Simulation summary

hexagonal BN, antimony hopping between interstitial positions, charge state -1 by r2SCAN meta-GGA (remark: The lowest form's or the saddle's largest moves, in the smaller cell and then in HSE06, add up to over 0.8 Å, so HSE06's value is less sure) => migration barrier (within the (0 0 1) plane) 0.02 eV
ordered W0.75Mo0.25Se2 (#187), (0001) surface, Se-terminated, with W, Se, Se and Mo beneath, from the bulk band edges by r2SCAN+rVV10 => surface ionization energy 5.06 eV